Computed values

Within r²SCAN's bands fitted to HSE06's (with spin-orbit coupling), AuSbS (Pca21) is found to have a band gap used in the calculation (HSE06 with spin-orbit coupling) of 0.90 eV.
ordered ZnTe0.25S0.75 (Pmn21, orthorhombic) was studied in r²SCAN's bands fitted to HSE06's (with spin-orbit coupling), where its band gap used in the calculation (HSE06 with spin-orbit coupling) equals 2.82 eV.